DFT results

CdCl$_3$Li [P2$_1$/m, no. 11]
functional: r²SCAN+rVV10
valence-band separation E$_{v1}$ − E$_{v2}$: 0.00 eV

dolomite-type C$_2$MgO$_6$Sr
functional: r2SCAN
valence-band separation E$_{v1}$ − E$_{v2}$: 0.04 eV